Computed values

r²SCAN predicts that the strontium bismuth oxide SrBiO3 (C2/c) has an electronic contribution to the dielectric constant of 6.64, an ionic part of the relative permittivity of 19.8, a refractive index of 2.58, a linear birefringence of 0.116, a normal-incidence reflectivity from ε∞ of 0.194 and a high-frequency polarizability α∞ of 12.2 Å³ per formula unit.

r²SCAN predicts that the cerium manganese carbide Ce2Mn2C3 (C2/m) has a mean Bader basin volume V_Bader of Ce of 19.0 Å³, a mean Bader basin volume V_Bader of Mn of 10.6 Å³ and a mean Bader basin volume V_Bader of C of 12.5 Å³.

r2SCAN+rVV10 gives K3CrS3 (C2/m) a mean Cr spin magnetic moment including the spin polarization it induces of 3 μ_B.

r2SCAN+rVV10 gives amorphous H50Si32N18 at 1.859 g/cm³ (remark: a learned potential made the glass) an average Born dynamical charge of hydrogen of -0.43 e, an average Born dynamical charge of nitrogen of -2.42 e and an average Born dynamical charge of silicon of 2.03 e.

HSE06 gives NaTlMoBr6 (P-31c) a calculated bandgap energy of 1.2 eV.

r²SCAN predicts that Ir2Zn11 (I-43m) has a mean Bader basin volume V_Bader of Ir of 19.9 Å³ and a mean Bader basin volume V_Bader of Zn of 13.0 Å³.

r2SCAN+rVV10 gives the rubidium silver rhenium bromide RbAgReBr6 (P-31c) a Br NQCC (absolute value) of 238 MHz and a highest nuclear quadrupole resonance frequency of bromine of 121 MHz.

HSE06 with spin–orbit coupling predicts that CuGaSeS (Cc) has an intrinsic Seebeck coefficient at 900 K of -610 μV K⁻¹.

r2SCAN with HSE06 band edges predicts that a Ti-site vacancy in tetragonal STO (I4/mcm) (remark: further charges may be stable; By its imaginary polar vibration the perfect crystal would distort at 0 K, and these numbers are for the undistorted form) has an E(2+/+) - E_VBM of 0.91 eV, an E(+/4−) - E_VBM of 1.07 eV and an E_CBM - E(+/4−) of 2.32 eV.

r²SCAN gives intermetallic Ni4Pd5 (Immm) a ρλ product along the least favorable axis of 12.5 ×10⁻¹⁶ Ω m² and a current spin polarization of 53 %.

SevenNet-0+D3(BJ) (machine-learned potential) predicts that HgIn4As4S (R3m) has a lowest zone-center optical phonon frequency (negative if imaginary) of 22.15 cm⁻¹.

r²SCAN gives Ca4Ru2O9 (P21/c) (remark: without LO-TO splitting) a highest Γ-point phonon frequency of 762 cm⁻¹.

r²SCAN gives Ba3(BO3)(PO4) (P63mc) a NN B–O separation of 1.39 Å, a NN P–O separation of 1.54 Å and a NN Ba–O separation of 2.54 Å.

r²SCAN predicts that La3SiN4F (Pnma) (at 300 K) has a size of cubic forces relative to harmonic forces in per cent for classical thermal motion of 14, a four-phonon percentage of the total scattering rate of heat-carrying phonons of 7 and a wave-like tunneling share of κL in percent of 17.

r²SCAN gives the magnesium platinum arsenide MgPt5As (P4/mmm) an absorption cross section per unit volume of a small sphere in water from 400 to 700 nm of 11 μm²/μm³ and an absorption cross section per unit volume of a small sphere in water from 700 to 1350 nm of 2.7 μm²/μm³.

r²SCAN gives Y8C3NSe4 (R-3m) an orbital-resolved DOS at EF for Y 4d (eV⁻¹ per Y atom) of 0.26, an orbital-resolved DOS at EF for C 2p (eV⁻¹ per C atom) of 0.046, an orbital-resolved DOS at EF for N 2p (eV⁻¹ per N atom) of 0.023 and an orbital-resolved DOS at EF for Se 4p (eV⁻¹ per Se atom) of 0.034.

r²SCAN gives CeZr3C2N2 (R-3m) a volume of 13 Å³/atom.

r2SCAN+rVV10 predicts that Ga2MnWO8 (Cmmm) has a largest local magnetic moment (spin contribution) of 2.600 μ_B.

r2SCAN+U gives the sodium barium iron oxide NaBa3FeO6 (R-3c) a maximum integrated spin magnetization within an atomic sphere of 2.85 μ_B, an average spin splitting within 1 eV below the valence band maximum of 0.013 eV, an average spin splitting within 1 eV above the conduction band minimum of 0.003 eV and an energy of the lowest competing magnetic order relative to the lowest altermagnetic order of 1.9 meV per magnetic atom.

r²SCAN gives intermetallic Ga2AlSn (R-3m) a principal EFG component Vzz at the Ga site of -7.46 ×10²¹ V/m², an EFG asymmetry parameter η at the Ga site of 0.00, a Ga NQCC (absolute value) of 30.9 MHz, a highest nuclear quadrupole resonance frequency of gallium of 15.4 MHz, a principal EFG component Vzz at the Al site of -1.07 ×10²¹ V/m² and an EFG asymmetry parameter η at the Al site of 0.00.

MACE-MPA-0 (machine-learned potential) gives Cu2CdGeSeTe3 (Cm) (+0.75% biaxial strain in the (001) plane) a lowest zone-center optical phonon frequency (negative if imaginary) of 45.75 cm⁻¹.

r2SCAN+D4 predicts that the (321) surface plane of tetrafluorosilane (SiF4) (I-43m) has a specific surface energy of 0.1 J m-2.

r²SCAN predicts that Ba3Cu3Si2 (R-3m) has a reflectivity at 450 nm of 41 %, a reflectivity at 550 nm of 43 %, a reflectivity at 633 nm of 43 % and a reflectivity at 650 nm of 43 %.

r²SCAN gives the barium copper germanide BaCu6Ge2 (P4/mmm) a ρλ product along the least favorable axis of 32.0 ×10⁻¹⁶ Ω m².

PET-OMAD-S (machine-learned potential) predicts that Al2TeSe4 (I4/m) has a G_VRH of 22.00 GPa, an isotropic Young's modulus in the Voigt–Reuss–Hill (VRH) scheme of 50.46 GPa, a stiffness matrix element C11 of 46.67 GPa, a stiffness matrix element C12 of -0.65 GPa, a stiffness matrix element C13 of 13.81 GPa and a stiffness matrix element C33 of 84.18 GPa.

r2SCAN with HSE06 band edges gives interstitial Cu in Y2(CN2)3 (R-3c) (remark: further charges may be stable) an unpaired-electron count n_unp at a net charge of +2 of 1, an unpaired-electron count n_unp at a net charge of +1 of 0.00 and an unpaired-electron count n_unp at a net charge of -1 of 0.00.

r2SCAN+U gives the strontium manganese oxide Sr4Mn3O10 (Cmce) (at 300 K) a lattice thermal conductivity (kL) of 2.0 W m-1 K-1, a lattice thermal conductivity κ_pure of isotopically pure material of 2.0 W m-1 K-1, a κph with boundary scattering for 100 nm grains of 1.8 W m-1 K-1, a thermal diffusivity of the lattice of 0.78 mm²/s, a ρc_v of 2.58 MJ/(m³ K) and an anharmonic linewidth/frequency (heat-capacity-weighted, %) of 3.2.

r²SCAN predicts that As_Si at the B-type NiSi2/Si(111) interface (1.95×10¹⁴ per cm²) (remark: an idealized interface; this method failed its lab check) has an energy at the Si site in bulk NiSi2 relative to the main interface site of 0.98 eV.

r2SCAN+rVV10 predicts that the 121Sb Mössbauer spectrum of RbCuSbCl6 (P1) has a Sb Mössbauer shift δ (w.r.t. InSb) of -8.22 mm/s, a Sb quadrupole coupling constant of 6.44 mm/s, a principal EFG component Vzz at the Sb site of -14.7 ×10²¹ V/m² and an EFG asymmetry parameter η at the Sb site of 0.57.

PBEsol gives intermetallic MnPt4 (I4/m) (remark: not the ground state) a bulk modulus K of 240 GPa.

HSE06 predicts that the tungsten molybdenum vanadium telluride W2MoVTe8 (P3m1) (-1.5% biaxial strain in the (0001) plane) has a total magnetic moment per atom of 0.1 Bohr magnetons per atom.

r²SCAN gives intermetallic Fe3Co (Pmma) an orbital-resolved DOS at EF for Fe 3d (eV⁻¹ per Fe atom) of 0.29 and an orbital-resolved DOS at EF for Co 3d (eV⁻¹ per Co atom) of 0.17.